Computed values

When Nb (Im-3m) is calculated with PBEsol, the cell volume V is 35.10 Å³, the number of atoms in the cell is 2 and the volume per atom is 17.55 Å³.
When Ir$_{2}$ZnAl (P4/mmm) is calculated with r²SCAN, the conventional cell volume (4 atoms) is 53.74 Å³.
We ran vdW-DF-cx on ThNI (R$\bar{3}$m) and found that its cell volume (hexagonal axes) is 465.1 Å³ and its number of atoms in the cell is 18.
We ran r²SCAN on KHCO$_{3}$ (P1) and found that its volume of the conventional unit cell is 79.62 Å³ and its number of atoms in the cell is 6.
When Ir$_{6}$Cd$_{3}$AlGa$_{2}$ (Cmmm) is calculated with PBEsol, the cell volume V (Z = 2) is 357.7 Å³.
When C14 ZrAl$_{2}$ is calculated with optB86b-vdW, the unit cell volume is 210.5 Å³ and the number of atoms in the cell is 12.
We ran PBE on TaO(PO$_{4}$) (P4/nmm) and found that its cell volume (14 atoms) is 172.2 Å³ and its volume per atom is 12.30 Å³.
We ran PBE on HfN (P6$_{3}$/mmc) and found that its cell volume (Z = 2) is 47.00 Å³.
We ran r²SCAN on In2Al4N5As (Cm) and found that its unit-cell volume is 327.2 Å³ and its number of atoms in the cell is 24.
We ran PET-OMat-S (machine-learned potential) on Ta$_{2}$NbRu$_{2}$Cu (P4mm) (remark: doubtful: it relaxed to a cell whose proportions differ from the given one's by over 8%) and found that its unit cell volume is 94.49 Å³ and its number of formula units Z is 1.
We ran r²SCAN on KHo(CO3)2 (C2/c) and found that its unit cell volume (Z = 4) is 513.2 Å³.
When Co$_{5}$AuSn$_{2}$ (Amm2) is calculated with PBEsol, the cell volume V (16 atoms) is 213.2 Å³.